DFT results

| crystal | space group | functional | result |
|---|---|---|---|
| Ca2Cu4ZnGa3 | P-4m2 | r2SCAN meta-GGA | real relative permittivity (n² − k²) at 633 nm -14; imaginary part of the dielectric function at 633 nm 13 |
| ordered Ta2.5Nb0.5Ir | P-4m2 | r2SCAN meta-GGA | volume-normalized absorption cross section of a small nanosphere in water (400–700 nm) 8.9 μm²/μm³; volume-normalized absorption cross section of a small nanosphere in water (700–1350 nm) 3.3 μm²/μm³ |